Compound; Space group; Theory; Result
Pt2NiAl; Fm-3m; r2SCAN; "mean atoms-in-molecules (AIM) basin volume for Pt 19.8 Å³; mean atoms-in-molecules (AIM) basin volume for Ni 10.0 Å³; mean atoms-in-molecules (AIM) basin volume for Al 4.7 Å³"
Na2MgHfTe4; P2/m; r²SCAN+rVV10; "mean atoms-in-molecules (AIM) basin volume for Na 10.0 Å³; mean atoms-in-molecules (AIM) basin volume for Mg 6.7 Å³; mean atoms-in-molecules (AIM) basin volume for Hf 15.2 Å³; mean atoms-in-molecules (AIM) basin volume for Te 46.3 Å³"
SrAuAl2; Cmcm; r2SCAN; "mean atoms-in-molecules (AIM) basin volume for Sr 18.8 Å³; mean atoms-in-molecules (AIM) basin volume for Au 36.0 Å³; mean atoms-in-molecules (AIM) basin volume for Al 17.8 Å³"
Hf3VSe8; R-3m; r²SCAN+rVV10; "mean atoms-in-molecules (AIM) basin volume for Hf 12.9 Å³; mean atoms-in-molecules (AIM) basin volume for V 10.3 Å³; mean atoms-in-molecules (AIM) basin volume for Se 31.0 Å³"
MgCd2F6; P4_2/mnm; r2SCAN; "mean atoms-in-molecules (AIM) basin volume for Mg 4.6 Å³; mean atoms-in-molecules (AIM) basin volume for Cd 14.4 Å³; mean atoms-in-molecules (AIM) basin volume for F 14.9 Å³"
La2Pd6P3; P-62m; r2SCAN; "mean atoms-in-molecules (AIM) basin volume for La 20.1 Å³; mean atoms-in-molecules (AIM) basin volume for Pd 18.2 Å³; mean atoms-in-molecules (AIM) basin volume for P 16.9 Å³"
FeV16O41; Pmm2; r²SCAN+U+rVV10; "mean atoms-in-molecules (AIM) basin volume for Fe 8.5 Å³; mean atoms-in-molecules (AIM) basin volume for V 6.8 Å³; mean atoms-in-molecules (AIM) basin volume for O 14.0 Å³"
TiCoRh4Zn2; P4/mmm; r2SCAN; "mean atoms-in-molecules (AIM) basin volume for Ti 8.9 Å³; mean atoms-in-molecules (AIM) basin volume for Co 10.6 Å³; mean atoms-in-molecules (AIM) basin volume for Rh 16.7 Å³; mean atoms-in-molecules (AIM) basin volume for Zn 10.8 Å³"
Ag2PdF7; C2/c; r2SCAN; "mean atoms-in-molecules (AIM) basin volume for Ag 19.9 Å³; mean atoms-in-molecules (AIM) basin volume for Pd 10.7 Å³; mean atoms-in-molecules (AIM) basin volume for F 14.1 Å³"
ordered Ba2SeBr0.5Cl0.5; P2/m; r²SCAN+rVV10; "mean atoms-in-molecules (AIM) basin volume for Ba 30.0 Å³; mean atoms-in-molecules (AIM) basin volume for Se 41.4 Å³; mean atoms-in-molecules (AIM) basin volume for Br 38.9 Å³; mean atoms-in-molecules (AIM) basin volume for Cl 34.1 Å³"
Sc3RuC4; C2/m; r2SCAN; "mean atoms-in-molecules (AIM) basin volume for Sc 9.5 Å³; mean atoms-in-molecules (AIM) basin volume for Ru 16.2 Å³; mean atoms-in-molecules (AIM) basin volume for C 11.9 Å³"
BaLa2In3; P4/mmm; r2SCAN; "mean atoms-in-molecules (AIM) basin volume for Ba 30.7 Å³; mean atoms-in-molecules (AIM) basin volume for La 26.7 Å³; mean atoms-in-molecules (AIM) basin volume for In 38.8 Å³"
MgNiPtIn; F-43m; r2SCAN; "mean atoms-in-molecules (AIM) basin volume for Mg 5.3 Å³; mean atoms-in-molecules (AIM) basin volume for Ni 15.8 Å³; mean atoms-in-molecules (AIM) basin volume for Pt 25.1 Å³; mean atoms-in-molecules (AIM) basin volume for In 16.2 Å³"
MgAuIn; P-62m; r2SCAN; "mean atoms-in-molecules (AIM) basin volume for Mg 6.7 Å³; mean atoms-in-molecules (AIM) basin volume for Au 30.9 Å³; mean atoms-in-molecules (AIM) basin volume for In 23.0 Å³"
YRuGa; Pnma; r2SCAN; "mean atoms-in-molecules (AIM) basin volume for Y 15.6 Å³; mean atoms-in-molecules (AIM) basin volume for Ru 23.6 Å³; mean atoms-in-molecules (AIM) basin volume for Ga 17.6 Å³"
Li4TaN3; Ibca; r2SCAN; "mean atoms-in-molecules (AIM) basin volume for Li 3.1 Å³; mean atoms-in-molecules (AIM) basin volume for Ta 12.5 Å³; mean atoms-in-molecules (AIM) basin volume for N 19.5 Å³"
Sc2Ni; P-62m; r2SCAN; "mean atoms-in-molecules (AIM) basin volume for Sc 13.1 Å³; mean atoms-in-molecules (AIM) basin volume for Ni 30.2 Å³"
BaNbS4; C2/c; r²SCAN+rVV10; "mean atoms-in-molecules (AIM) basin volume for Ba 26.6 Å³; mean atoms-in-molecules (AIM) basin volume for Nb 12.9 Å³; mean atoms-in-molecules (AIM) basin volume for S 27.9 Å³"
lead sulfide; P6_3/mmc; r²SCAN+rVV10; "mean atoms-in-molecules (AIM) basin volume for Pb 28.7 Å³; mean atoms-in-molecules (AIM) basin volume for S 33.6 Å³"
Rb2AgU2S6; C2/m; r²SCAN+rVV10; "mean atoms-in-molecules (AIM) basin volume for Rb 28.1 Å³; mean atoms-in-molecules (AIM) basin volume for Ag 20.6 Å³; mean atoms-in-molecules (AIM) basin volume for U 18.8 Å³; mean atoms-in-molecules (AIM) basin volume for S 31.3 Å³"
Pd3Cu2Si; Cmmm; r2SCAN; "mean atoms-in-molecules (AIM) basin volume for Pd 15.6 Å³; mean atoms-in-molecules (AIM) basin volume for Cu 11.2 Å³; mean atoms-in-molecules (AIM) basin volume for Si 10.4 Å³"
ScNbSi2; P2/c; r2SCAN; "mean atoms-in-molecules (AIM) basin volume for Sc 10.8 Å³; mean atoms-in-molecules (AIM) basin volume for Nb 16.3 Å³; mean atoms-in-molecules (AIM) basin volume for Si 19.1 Å³"
GdRhI; P-3m1; r²SCAN+rVV10; "mean atoms-in-molecules (AIM) basin volume for Gd 18.1 Å³; mean atoms-in-molecules (AIM) basin volume for Rh 22.4 Å³; mean atoms-in-molecules (AIM) basin volume for I 46.9 Å³"
Cs2H2SiP4O14; P-1; r2SCAN; "mean atoms-in-molecules (AIM) basin volume for Cs 37.6 Å³; mean atoms-in-molecules (AIM) basin volume for H 1.2 Å³; mean atoms-in-molecules (AIM) basin volume for Si 2.5 Å³; mean atoms-in-molecules (AIM) basin volume for P 2.8 Å³; mean atoms-in-molecules (AIM) basin volume for O 16.6 Å³"
RbTl(SeO4)2; R-3; r2SCAN; "mean atoms-in-molecules (AIM) basin volume for Rb 27.2 Å³; mean atoms-in-molecules (AIM) basin volume for Tl 15.3 Å³; mean atoms-in-molecules (AIM) basin volume for Se 8.6 Å³; mean atoms-in-molecules (AIM) basin volume for O 16.7 Å³"
Ni6GeSe2; I4mm; r2SCAN; "mean atoms-in-molecules (AIM) basin volume for Ni 10.8 Å³; mean atoms-in-molecules (AIM) basin volume for Ge 12.5 Å³; mean atoms-in-molecules (AIM) basin volume for Se 20.1 Å³"
ordered RbYbSb0.5P0.5; P4mm; r²SCAN+rVV10; "mean atoms-in-molecules (AIM) basin volume for Rb 33.3 Å³; mean atoms-in-molecules (AIM) basin volume for Yb 20.3 Å³; mean atoms-in-molecules (AIM) basin volume for Sb 57.6 Å³; mean atoms-in-molecules (AIM) basin volume for P 48.0 Å³"
Ba3Zn2Sn3; Cmcm; r2SCAN; "mean atoms-in-molecules (AIM) basin volume for Ba 31.1 Å³; mean atoms-in-molecules (AIM) basin volume for Zn 25.1 Å³; mean atoms-in-molecules (AIM) basin volume for Sn 42.0 Å³"
TiV2Co9; P4/mmm; r2SCAN; "mean atoms-in-molecules (AIM) basin volume for Ti 8.8 Å³; mean atoms-in-molecules (AIM) basin volume for V 9.0 Å³; mean atoms-in-molecules (AIM) basin volume for Co 11.8 Å³"
Sr3ZnIn3; C2/m; r2SCAN; "mean atoms-in-molecules (AIM) basin volume for Sr 22.9 Å³; mean atoms-in-molecules (AIM) basin volume for Zn 26.6 Å³; mean atoms-in-molecules (AIM) basin volume for In 43.1 Å³"
Ca2Ni4ZnGa3; P-4m2; r2SCAN; "mean atoms-in-molecules (AIM) basin volume for Ca 13.3 Å³; mean atoms-in-molecules (AIM) basin volume for Ni 17.1 Å³; mean atoms-in-molecules (AIM) basin volume for Zn 15.8 Å³; mean atoms-in-molecules (AIM) basin volume for Ga 17.6 Å³"
Mg4IrPt2; R-3m; r2SCAN; "mean atoms-in-molecules (AIM) basin volume for Mg 5.9 Å³; mean atoms-in-molecules (AIM) basin volume for Ir 25.5 Å³; mean atoms-in-molecules (AIM) basin volume for Pt 35.5 Å³"